First-principles data

[DFT-r2SCAN] Mg4ScLa5 (space group P4/mmm, tetragonal): La 5d PDOS at EF (states/eV/La atom) = 1.29, La 4f PDOS at EF (states/eV/La atom) = 0.12, Sc 3d PDOS at EF (states/eV/Sc atom) = 1.25